Calculated properties

Q: What does HSE06 give for a neutral lithium interstitial defect in CsICl6 (space group R-3m, no. 166) (periodic cell with 32 atoms) (remark: doubtful: a hybrid seldom loses a moment, so this one has probably kept a false state from its start)?
A: The theoretical widest gap near the Fermi level is 1.880 eV, the theoretical gap between filled and empty levels is 0.000 eV, the net spin moment of the cell is 0.000 μB and the largest spin moment on one atom is 0.164 μB.

Task: estimate the HSE06 result for fluorine replacing oxygen in alpha-quartz silicon dioxide.
Answer: net spin moment (charge +1) 0 μB and net spin moment (charge -1) 0 μB

Q: What does r2SCAN+rVV10 give for melt-quenched amorphous SiC0.389 (density 2.301 g/cm³) (remark: a learned potential made the glass; this method failed its lab check; its conductivities tend to be low)?
A: The Allen-Feldman thermal conductivity (600 K) is 0.815 W/(m K).

Task: estimate the r2SCAN+U+rVV10 result for Cr3TeI6Cl (space group P3m1, no. 156).
Answer: energy above hull 27 meV/atom, density 5.25 g/cm³ and formation energy with spin-orbit coupling -0.605 eV/atom

Q: What does r2SCAN give for Sc5Co4Pt (space group P4/mmm)?
A: The resistivity times mean free path along worst axis is 19.1 ×10⁻¹⁶ Ω m² and the spin polarisation of current is 61 %.

Q: What does r2SCAN+rVV10 with HSE06 band edges give for F-43m AlAs(110) on F-43m TiNiSn(110)?
A: The valence offset (film less substrate) is -0.95 eV and the conduction offset (film less substrate) is 0.43 eV.

Q: What does r2SCAN+rVV10 give for the CeO2(111)/Ni(111) interface?
A: The spacing is 1.43 Å.

Task: estimate the r2SCAN result for YAuO (space group P4/nmm, no. 129).
Answer: unscreened plasma energy of free electrons 1.70 eV, least unscreened plasma energy over polarisations 0.23 eV, lowest plasmon 12.94 eV, sunlight absorbed by an opaque piece 56 % and width of hyperbolic range 0.00 eV

Q: What does LDA give for MgGa2HfO6 (space group R3) (remark: doubtful)?
A: The hole mass (harmonic mean over directions) is 2.249 m_e.

Task: estimate the r2SCAN+rVV10 result for Na3Li3CdI8 (space group R-3m, no. 166).
Answer: theoretical least direct gap with spin-orbit coupling 2.53 eV

Q: What does r2SCAN give for CaZn2F6 (space group P-31m, no. 162) (300 K)?
A: The cubic forces at classical thermal displacements percent of harmonic is 24, the four phonon percent of heat carrying phonons scattering is 9 and the tunnelling percent of conductivity is 10.

Task: estimate the r2SCAN result for Zn3SiGe2C3S3 (space group P31c).
Answer: energy of formation -0.14 eV per atom

Q: What does r2SCAN shifted to the HSE06 gap give for FrCr5Se8 (space group C2/m, no. 12)?
A: The theoretical onset above band gap is 0.34 eV, the onset of direct absorption at 10 per μm is 1.39 eV, the direct absorption at 589 nm is 29 per μm and the efficiency of an ideal solar cell 0.5 μm thick by direct absorption is 21.3 %.

Q: What does r2SCAN give for a (01-12)-oriented surface of CaSc3(BO3)4 (space group R32, no. 155) (O termination above ScBO (out of CaScB2O2), O and O)?
A: The work function is 6.02 eV.

Task: estimate the LAK result for arsenic replacing silicon (next to 1 C) in Si3C (space group P-3m1, no. 164) (16.7% As-doped) (remark: doubtful: it relaxed to a cell whose proportions differ from the given one's by over 8%).
Answer: density of states within about 0.4 eV of the Fermi level 0.290 states/eV per atom

Task: estimate the RPA@r2SCAN result for HfSeTe (space group P21/m).
Answer: energy of formation -1.19 eV per atom

Q: What does r2SCAN give for SrCa4La (space group P4/mmm, no. 123)?
A: The nearest neighbours (Ca–La) is 3.82 Å, the nearest neighbours (Ca–Ca) is 3.90 Å and the nearest neighbours (Sr–Sr) is 4.05 Å.

Task: estimate the r2SCAN result for AgZnGa4 (space group P2/c).
Answer: nearest neighbours (Zn–Ga) 2.65 Å, nearest neighbours (Ga–Ga) 2.67 Å and nearest neighbours (Ag–Ga) 2.75 Å

Q: What does r2SCAN give for Na2Sc2TeS6 (space group C2/m, no. 12)?
A: The quadrupole coupling size (Sc) is 3.10 MHz, the highest NQR line (Sc) is 0.649 MHz, the field gradient Vzz (Te) is -6.56 ×10²¹ V/m² and the field gradient's asymmetry (Te) is 0.49.

Task: estimate the r2SCAN result for La2CuTiS5 (space group Cmc2_1, no. 36) (600 K).
Answer: frequency below which heat is carried in 100 nm grains (50%) 49 cm-1 and frequency below which heat is carried in 100 nm grains (90%) 128 cm-1

Task: estimate the r2SCAN result for defect chalcopyrite zinc gallium selenide.
Answer: strongest Raman line 142 cm-1, strongest Raman line percent of area 55, strongest Raman line efficiency 2400 ×10⁻⁹ per cm per sr, total Raman efficiency 4400 ×10⁻⁹ per cm per sr and mean electronic permittivity 6.73

Q: What does r2SCAN give for YFe3Si2 (space group P6/mmm)?
A: The volume is 14.3 Å³ per atom.

Q: What does r2SCAN give for Co2PdPtGe2 (space group P4mm)?
A: The field gradient Vzz (Co) is -3.40 ×10²¹ V/m², the field gradient's asymmetry (Co) is 0.62, the quadrupole coupling size (Co) is 34.5 MHz, the highest NQR line (Co) is 7.10 MHz and the field gradient Vzz (Pd) is -4.63 ×10²¹ V/m².

Q: What does r2SCAN give for the (10-13) surface of Pd3Pb2Sb (space group P63/mmc)?
A: The surface energy is 0.77 J/m².

Task: estimate the PBEsol result for a (100) thin film of ScTe4 (approx. thickness 13 Å, S instead of the outermost Te).
Answer: mean distance to the nearest neighbour 2.709 Å, height between the outermost atoms 9.523 Å and distance from a replaced site to the nearest atom of the rest of the film 2.515 Å

Q: What does PBEsol give for a (321)-oriented surface of ScTi3Zn4 (space group Im-3m, no. 229)?
A: The surface energy is 1.96 J/m².

Task: estimate the r2SCAN + SOC result for CB electrons in CdC6O4Cl2·3H2O (space group C2/c, no. 15) (remark: The undoped crystal's own electrons and holes change the coefficient by 10 μV/K or more up to 10¹⁸ per cm³ at 900 K, and the second set's often at heavier doping and lower temperature too. Those values hang on the gap, and on giving electrons and holes the same relaxation time. r2SCAN usually makes a gap too narrow. HSE06 gives these bands a gap of 2.11 eV; The electrons are so heavy that they may hop rather than move in bands, which the calculation assumes).
Answer: highest power factor over relaxation time (300 K) 5.4 ×10¹⁰ W/(m K² s), highest power factor over relaxation time (600 K) 4.9 ×10¹⁰ W/(m K² s) and highest power factor over relaxation time (900 K) 3.9 ×10¹⁰ W/(m K² s)

Task: estimate the r2SCAN result for Co2RhSi (space group R-3m, no. 166).
Answer: energy of formation -0.40 eV per atom

Q: What does TM give for zinc-blende mercuric telluride (ε_[110] = -1.5%, uniaxial)?
A: The energy relative to the unstrained cell is 0.660 meV/atom and the uniaxial stress, positive in tension is -0.435 GPa.

Task: estimate the r2SCAN result for Ba2Pd2Zn (space group C2/c, no. 15).
Answer: field gradient Vzz (Ba) 11.1 ×10²¹ V/m², field gradient's asymmetry (Ba) 0.69, quadrupole coupling size (Ba) 63.1 MHz, highest NQR line (Ba) 34.0 MHz, field gradient Vzz (Pd) 11.4 ×10²¹ V/m² and field gradient's asymmetry (Pd) 0.85

Q: What does HSE06 give for RhTi2Te4 (space group C2/m)?
A: The sizes of the largest moments within atomic spheres (Ti) is 0.93 μB.

Task: estimate the r2SCAN result for SrAu4Ga2Al (space group R-3m, no. 166).
Answer: electrons per atom (filled shells, Au 5d) 9.6, band centre from the Fermi level (filled shells, Au 5d) -5.21 eV, electrons per atom (filled shells, Ga 4s) 1.5, band centre from the Fermi level (filled shells, Ga 4s) -6.18 eV, electrons per atom (filled shells, Ga 4p) 2.4 and band centre from the Fermi level (filled shells, Ga 4p) -3.38 eV